DFT results

* orthorhombic Ti₃CBi (Cmcm, no. 63): r²SCAN+rVV10, with independent particles film's extinction coefficient k at 193 nm 2.48, film's refractive index n at 193 nm 1.49
* cubic Fe₃Co₄Ge (Im3̄m, no. 229): r²SCAN, with independent particles film's extinction coefficient k at 193 nm 1.96, film's refractive index n at 193 nm 1.68, thickness for an optical density of 3 at 193 nm 55 nm
* hematite (iron(III) oxide): r²SCAN with the gap of HSE06, with independent particles film's extinction coefficient k at 193 nm 1.51, film's refractive index n at 193 nm 1.76